Calculated properties

| formula | space group | system | theory | calculated band gap [eV] |
|---|---|---|---|---|
| Ru2Y2Zn | Immm | strained +3.6% in shear between [010] and [100] | HSEsol | 0.00 |
| Li2Mn(AsO4)(CO3) | P21/m | - | r2SCAN+U | 1.44 |
| O18Se5Sr2V3 | Pnma | - | BLYP | 1.27 |
| BaCsRbS4Th | P2/m | in the CsRbThPbS4 lattice | HSE06 hybrid DFT | 3.01 |
| Na2CoSnSe4 | I-4 | - | DFT (PBEsol) | 0.32 |
| C7H9BrClNO4 | P-1 | - | HSE06 hybrid DFT | 4.96 |
| CaGeRh2Si | P4/nmm | - | HSE06 hybrid DFT | 0.00 |
| N2ThY | P4/mmm | - | r2SCAN meta-GGA | 0.00 |